r2SCAN+rVV10 gives RhVS3 [Pnma] a largest atomic moment of 1.06 μB, a magnetisation of 0.00 T and a lead of parallel spins over the best other order of -55 meV per magnetic atom.

r2SCANh predicts that Ca7 Cu1 O16 Zn8 [P2_1, no. 4] (remark: the magnetic order is undecided) has a largest atomic moment of 0.69 μB, a magnetisation of 0.03 T and a lead of parallel spins over the best other order of 1 meV per magnetic atom.